Computed values

Task: estimate the r2SCAN result for lanthanum aluminum oxide (La₃Al₄O₇) (C2/m, No. 12).
Answer: unit cell volume 363.2 Å³ and number of atoms in the cell 28

Q: What does LDA give for W (Cccm)?
A: The unit cell volume (12 atoms) is 188.8 Å³.

Q: What does PET-OMAD-S (machine-learned potential) give for Nb2AsP (Cm)?
A: The unit cell volume is 262.1 Å³ and the number of atoms in the cell is 16.

Task: estimate the r2SCAN result for tantalum gallium carbide (Ta₆GaC₄) (Cmcm, No. 63).
Answer: unit cell volume 561.0 Å³, number of atoms in the cell 44 and volume per atom 12.75 Å³

Task: estimate the LDA result for strontium calcium copper silicide (SrCaCu₄Si₄) (Cmmm, No. 65).
Answer: unit cell volume (20 atoms) 314.4 Å³

Task: estimate the PET-MAD-S 1.6 (machine-learned potential) result for rocksalt sodium bromide (Fm-3m, No. 225).
Answer: unit cell volume (Z = 4) 210.7 Å³

Task: estimate the r²SCAN+D3(BJ)-ATM result for silver aluminium oxide (Pna2₁, No. 33).
Answer: unit cell volume (16 atoms) 201.9 Å³

Q: What does PBEsol give for intermetallic Ba₅Sr₄ (I4/mmm, No. 139)?
A: The unit cell volume is 990.0 Å³ and the number of atoms in the cell is 18.